* BiCr3(BO3)4 (R32), (01-12) surface, ending in O over CrBO (out of BiCrB2O2), O and O, from the bulk band edges: r²SCAN+U surface ionization potential 6.14 eV
* (100)-oriented normal spinel magnesium aluminium oxide surface: r²SCAN+rVV10 surface ionization potential 6.54 eV